First-principles data

Formula & Space group & Theory & Result \\
\hline
monoclinic strontium palladium antimonide (Sr$_{3}$Pd$_{2}$Sb$_{4}$) & C2/m, No. 12 & r2SCAN+rVV10 & free-carrier plasma energy without interband screening 2.62 eV; lowest principal unscreened plasma frequency 1.50 eV; lowest bulk plasmon energy 12.15 eV; solar absorptance at zero transmittance 58 %; VLT (10 nm film) 30 %; spectral extent of optical hyperbolicity 0.27 eV \\
hexagonal TmPdZn intermetallic & P$\bar{6}$2m, No. 189 & r²SCAN & free-carrier plasma energy without interband screening 3.99 eV; lowest principal unscreened plasma frequency 3.42 eV; lowest bulk plasmon energy 13.02 eV; localised surface plasmon Q factor (−ε$_{1}$/ε$_{2}$) for 633 nm light 0.71; solar absorptance at zero transmittance 34 %; VLT (10 nm film) 39 % \\
2H-NbTe$_{2}$ & - & r2SCAN+rVV10 & free-carrier plasma energy without interband screening 1.53 eV; lowest principal unscreened plasma frequency 0.39 eV; lowest bulk plasmon energy 18.42 eV; interband threshold energy E$_{ib}$ 0.57 eV; solar absorptance at zero transmittance 62 %; VLT (10 nm film) 33 % \\
tetragonal zirconium titanium silver carbide (ZrTi$_{2}$AgC) & P4/mmm, No. 123 & r²SCAN & free-carrier plasma energy without interband screening 3.09 eV; lowest principal unscreened plasma frequency 3.01 eV; lowest bulk plasmon energy 9.29 eV; solar absorptance at zero transmittance 50 %; VLT (10 nm film) 22 %; spectral extent of optical hyperbolicity 0.00 eV \\
tetragonal MoPdPt$_{14}$ intermetallic & P4/mmm, No. 123 & r²SCAN & free-carrier plasma energy without interband screening 4.54 eV; lowest principal unscreened plasma frequency 3.83 eV; localised surface plasmon Q factor (−ε$_{1}$/ε$_{2}$) for 633 nm light 0.96; solar absorptance at zero transmittance 21 %; VLT (10 nm film) 14 %; spectral extent of optical hyperbolicity 0.00 eV \\
tetragonal nickel rhodium phosphide (NiRhP) & P4/nmm, No. 129 & r²SCAN & free-carrier plasma energy without interband screening 3.19 eV; solar absorptance at zero transmittance 49 %; VLT (10 nm film) 21 %; interband ε$_{2}$ averaged over 800–2500 nm 20 \\
CaAu2Bi2 & P21/m & r2SCAN+rVV10 & free-carrier plasma energy without interband screening 2.95 eV; lowest principal unscreened plasma frequency 1.85 eV; lowest bulk plasmon energy 11.60 eV; localised surface plasmon Q factor (−ε$_{1}$/ε$_{2}$) for 633 nm light 0.02; solar absorptance at zero transmittance 41 %; VLT (10 nm film) 21 % \\
orthorhombic copper platinum oxide (CuPtO$_{2}$) & Pmmm, No. 47 & r2SCAN+U & free-carrier plasma energy without interband screening 3.69 eV; lowest principal unscreened plasma frequency 1.53 eV; lowest bulk plasmon energy 3.01 eV; width of the transparency window above the plasmon 0.00 eV; solar absorptance at zero transmittance 60 %; VLT (10 nm film) 61 % \\
tetragonal La$_{2}$Ni$_{4}$ZnSn$_{3}$ intermetallic & P$\bar{4}$m2, No. 115 & r²SCAN & free-carrier plasma energy without interband screening 3.72 eV; lowest principal unscreened plasma frequency 3.07 eV; lowest bulk plasmon energy 13.36 eV; localised surface plasmon Q factor (−ε$_{1}$/ε$_{2}$) for 633 nm light 0.23; solar absorptance at zero transmittance 44 %; VLT (10 nm film) 37 % \\
Zr4Rh3Ir & I4/mmm & r²SCAN & free-carrier plasma energy without interband screening 5.83 eV; lowest bulk plasmon energy 11.55 eV; localised surface plasmon Q factor (−ε$_{1}$/ε$_{2}$) for 633 nm light 0.33; solar absorptance at zero transmittance 39 %; VLT (10 nm film) 44 %; spectral extent of optical hyperbolicity 0.00 eV \\
orthorhombic calcium nickel germanide (Ca$_{2}$Ni$_{3}$Ge$_{5}$) & Ibam, No. 72 & r²SCAN & free-carrier plasma energy without interband screening 3.67 eV; lowest principal unscreened plasma frequency 3.38 eV; lowest bulk plasmon energy 16.20 eV; localised surface plasmon Q factor (−ε$_{1}$/ε$_{2}$) for 633 nm light 0.19; solar absorptance at zero transmittance 41 %; VLT (10 nm film) 32 % \\
orthorhombic Cu$_{6}$AuGa$_{2}$ intermetallic & Immm, No. 71 & r²SCAN & free-carrier plasma energy without interband screening 6.64 eV; lowest principal unscreened plasma frequency 5.75 eV; lowest bulk plasmon energy 13.21 eV; localised surface plasmon Q factor (−ε$_{1}$/ε$_{2}$) for 633 nm light 1.6; solar absorptance at zero transmittance 25 %; VLT (10 nm film) 35 % \\